Simulation summary

Calculations on W4Rh5Cu in Pmmm with DFT (r2SCAN) yield a DOS at the Fermi level (SOC included) of 0.61 per eV per atom and an atomisation energy per atom including spin-orbit effects of 6.17 eV per atom. Calculations on Sc₅PTe₅ in C2/m with r²SCAN+rVV10 yield a DOS at the Fermi level (SOC included) of 0.45 per eV per atom. Calculations on Cu₃Te₂ in P4mm with DFT (r2SCAN) yield a DOS at the Fermi level (SOC included) of 0.33 per eV per atom. With DFT (r2SCAN), we obtain for Ir₄Dy₃Ge₁₃ in Pm3̄n a DOS at the Fermi level (SOC included) of 0.33 per eV per atom.